{"compound": "CsLiMgS2", "space_group": "C2/m, No. 12", "system": "P_{S} (5-fold site), 1 in every 12 substituted", "method": "r²SCAN+rVV10", "substitutional energy [eV]": 3.46}